Computed values

Q: What does BLYP give for Sr2YScAg2S2Se4 [C2/m]?
A: The theoretical band gap is 1.39 eV.

Q: What does DFT-HSE06 give for CaSb3 [P-1]?
A: The theoretical band gap is 0.00 eV.